When GaCu2La (R-3m) is calculated with AM05, the volume of the unit cell (hexagonal axes) is 227.0 Å³, the number of formula units Z is 3 and the volume per atom is 18.92 Å³.

When Zn2Si2AsP3 (C2) is calculated with r2SCAN, the cell volume V is 312.2 Å³ and the number of formula units Z is 2.

We ran PBEsol on cesium tetrafluoroantimonate(III) (C2) and found that its unit cell volume is 259.6 Å³ and its number of atoms in the cell is 12.

When Ag4SiGeTe6 (Cm) is calculated with r2SCAN, the unit cell volume is 743.3 Å³, the number of formula units Z is 2 and the volume per atom is 30.97 Å³.

When InNbO4 (P2/c) is calculated with PBE, the cell volume V (Z = 2) is 149.6 Å³ and the volume per atom is 12.47 Å³.

We ran r2SCAN on MoHfN2 (Pmmn) and found that its unit-cell volume (Z = 2) is 85.60 Å³.

We ran r2SCAN on potassium hexabromoselenate (Fm-3m) and found that its unit cell volume (Z = 4) is 1158 Å³ and its volume per atom is 32.17 Å³.

When Hf3SrBa2O9 (P4/mmm) is calculated with PBE, the unit cell volume (15 atoms) is 217.9 Å³ and the volume per atom is 14.53 Å³.

When WNb2C3 (Cm) is calculated with r²SCAN+SOC, the volume of the conventional unit cell (Z = 2) is 134.1 Å³.

We ran r2SCAN on Ni20Ca7H23 (Cmmm) and found that its unit cell volume (Z = 2) is 905.0 Å³ and its volume per atom is 9.050 Å³.

When Co3Ti4 (P6_3/m) is calculated with r2SCAN, the volume of the unit cell is 190.2 Å³ and the number of formula units Z is 2.

When AlFe2Mn (F-43m) is calculated with PBEsol (remark: not the ground state), the unit cell volume is 188.8 Å³, the number of formula units Z is 4 and the volume per atom is 11.80 Å³.

When InTi2 (Cmcm) is calculated with MS-PBEl, the volume of the unit cell (Z = 4) is 221.6 Å³.

We ran PET-MAD-S 1.6+D3(BJ) (machine-learned potential) on carbon tetrafluoride phase II and found that its conventional cell volume is 236.9 Å³ and its number of atoms in the cell is 20.

When BiCd2AcO6 (R3) is calculated with MACE-MPA-0 (machine-learned potential), the cell volume V (hexagonal axes, 30 atoms) is 476.9 Å³.

We ran r2SCAN on Co6Fe (R-3m) and found that its unit cell volume (hexagonal axes, Z = 3) is 232.9 Å³ and its volume per atom is 11.09 Å³.

When indium monotelluride (P6_3/mmc) is calculated with r²SCAN+rVV10, the conventional cell volume is 285.0 Å³ and the number of atoms in the cell is 8.

When IrTiP (P-62m) is calculated with LDA, the volume of the conventional unit cell (Z = 3) is 121.2 Å³.

We ran r²SCAN+rVV10 on SnSiP (Cmcm) and found that its unit cell volume is 272.6 Å³ and its number of atoms in the cell is 12.

We ran r2SCAN on Ga2Pt2Rh (Cmmm) and found that its unit cell volume is 147.9 Å³ and its number of formula units Z is 2.

When GaAl (P3m1) is calculated with r2SCAN, the cell volume V is 67.00 Å³ and the number of formula units Z is 2.

When aluminum selenide (Imm2) is calculated with r2SCAN, the conventional cell volume is 253.1 Å³ and the number of atoms in the cell is 10.

We ran PBE on BaNa2S2 (P-3m1) and found that its unit cell volume is 137.5 Å³ and its number of formula units Z is 1.

When Na4SnO4 (P-1) is calculated with r2SCAN, the unit-cell volume is 267.1 Å³ and the number of formula units Z is 2.